First-principles data

V2FeNiP2 (Pmc21) | r2SCAN | density 6.71 g/cm³ | energy above competing phases -5 meV/atom | cohesive energy 5.01 eV/atom | states at Fermi level 0.08 per eV per atom